DFT results

HfMoB4 in P6/mmm by r2SCAN -> E_form -0.67 eV/atom
Zn2SnSiP4 in I-4 by HSE06+SOC -> intrinsic carrier density at 900 K 4.9e+14 per cm³
Ti2Sn3O10 in Cmm2, at 600 K by r2SCAN -> lattice thermal conductivity κL in the a direction 3.2 W/m-K, b-direction phonon thermal conductivity kph 3.1 W/m-K, lattice thermal conductivity along [001] 3.2 W/m-K
Tl2BiSbSe4 in Imma by r²SCAN+rVV10 -> number of electrons in occupied 6s states per Tl atom 1.9, EF-referenced center of mass of the occupied Tl 6s partial DOS -5.03 eV, number of electrons in occupied 6p states per Tl atom 1.1, number of electrons in occupied 6s states per Bi atom 2.0, EF-referenced center of mass of the occupied Bi 6s partial DOS -10.85 eV, number of electrons in occupied 6p states per Bi atom 2.3
Ni4CuGe in C2/m by r2SCAN -> interband part of Im ε(ω) at a photon energy of 0.5 eV 83, interband part of Im ε(ω) at a photon energy of 0.75 eV 53, interband part of Im ε(ω) at a photon energy of 1 eV 41, interband part of Im ε(ω) at a photon energy of 1.25 eV 28, interband part of Im ε(ω) at a photon energy of 1.5 eV 21, interband part of Im ε(ω) at a photon energy of 2 eV 15
Li5IrO6 in C2/m by HSE06 -> theoretical Eg 0.31 eV
Cu3Ag in C2/m by r2SCAN -> E_form 0.11 eV/atom
cubic LaCd(100)/orthorhombic BaZnOS(010) junction by r²SCAN+rVV10 (remark: this method failed a lab check: work of separation) -> work of separation 0.977 J/m²